{"formula": "AlCsMo2O8 (0001)", "sg": "P-3m1, no. 164", "xc": "DD-RSH-CAM, as a correction to r²SCAN+rVV10", "surface DD-RSH-CAM ionization potential [eV]": 8.50, "depth of the DD-RSH-CAM conduction band minimum below the vacuum level [eV]": 0.75}
{"formula": "Gd2S3-type O3Sc2 (1 0 0)", "xc": "DD-RSH-CAM, as a correction to r²SCAN", "surface DD-RSH-CAM ionization potential [eV]": 8.31, "depth of the DD-RSH-CAM conduction band minimum below the vacuum level [eV]": 3.41}